Calculated properties

CaO by r2SCAN, quasi-harmonic to first order, at constant pressure, with the electrons' part, if any -> r2SCAN isobaric heat capacity at 300 K 42.8 J/(mol K) [lab value: heat capacity 42.8 J/(mol K)]
cubic antiperovskite La3AlN by r2SCAN, quasi-harmonic to first order, at constant pressure, with the electrons' part, if any -> r2SCAN isobaric heat capacity at 300 K 120.5 J/(mol K)
Ti3W2O12 (Pbcn) by r2SCAN, quasi-harmonic to first order, at constant pressure, with the electrons' part, if any -> r2SCAN isobaric heat capacity at 300 K 318 J/(mol K)
ordered Hf0.75Zr0.25O2 (I-42m) by r2SCAN, quasi-harmonic to first order, at constant pressure, with the electrons' part, if any -> r2SCAN isobaric heat capacity at 300 K 58.5 J/(mol K)
CaCu2Si (P21/c) by r2SCAN, quasi-harmonic to first order, at constant pressure, with the electrons' part, if any -> r2SCAN isobaric heat capacity at 300 K 95.6 J/(mol K)
ScAsO4 (Cmmm) by r2SCAN, quasi-harmonic to first order, at constant pressure, with the electrons' part, if any -> r2SCAN isobaric heat capacity at 300 K 108.6 J/(mol K)
BiSc3Te2 (Immm) by r2SCAN+rVV10, quasi-harmonic to first order, at constant pressure, with the electrons' part, if any -> r2SCAN isobaric heat capacity at 300 K 150.0 J/(mol K)
ZnPt2O3 (I-4m2) by r2SCAN, quasi-harmonic to first order, at constant pressure, with the electrons' part, if any -> r2SCAN isobaric heat capacity at 300 K 115.8 J/(mol K)